Computed values

At the HSE level, the (010) surface of fergusonite YNbO4 (C2/c) (ending in 2 O over Y, from the bulk band edges) shows a surface electron affinity of 3.2 eV.
According to r2SCAN+rVV10, the lithiophosphate-type Li3PO4(110)–Cd(0001) interface (remark: this method failed a lab check: a work of adhesion's change between two substrates) has a work of separation of 0.31 J/m², a work of adhesion (at most twice the metal's surface energy) of 0.31 J/m² and a contact angle of 109 degrees.
According to r2SCAN with HSE06 band edges, a carbon atom occupying a phosphorus lattice site (C_P) in wurtzite BP (growth conditions giving the lowest defect formation energy) has a formation energy with Fermi level at valence band top (charge 0) of 2.20 eV and a formation energy with Fermi level at valence band top (charge -1) of 2.28 eV.
According to r2SCAN+U, HgCu2CaBa2O6 (P4/mmm, #123) has a mean Bader basin volume (Ba) of 24.0 Å³, a mean Bader basin volume (Ca) of 11.1 Å³, a mean Bader basin volume (Cu) of 10.5 Å³, a mean Bader basin volume (Hg) of 31.8 Å³ and a mean Bader basin volume (O) of 13.4 Å³.